First-principles data

Q: What does HSE06 hybrid DFT give for Li3LuO3 (space group R-3)?
A: The total magnetic moment per formula unit is 0.00 μB.